First-principles data

We ran r2SCAN on W2GaC (space group P6_3/mmc, no. 194) and found that its magnetic moment is 0.00 μB/formula unit. We ran r2SCAN+U on NiCrV4O12 (space group P1, no. 1) and found that its magnetic moment per formula unit is 2.00 μB. When Ba2SeO5 (space group Fmm2, no. 42) is calculated with r2SCAN, the magnetic moment is 0.00 μB/formula unit. When NaAgSe (space group Pnma, no. 62) is calculated with r2SCAN, the magnetic moment per formula unit is 0.00 μB. When Mn8FeGe (space group P4/n, no. 85) is calculated with r2SCAN, the magnetic moment is 0.00 μB/formula unit. We ran PBEsol on CsHf6Zr3N12 (space group P31m, no. 157) and found that its magnetic moment is 0.00 μB/formula unit. We ran r2SCAN on BaCrO4 (space group Pnma) and found that its total magnetic moment is 0.00 μB per formula unit. When Ba4Fe3O9 (space group Cm) is calculated with r2SCAN, the magnetic moment per formula unit is 4.0 μB.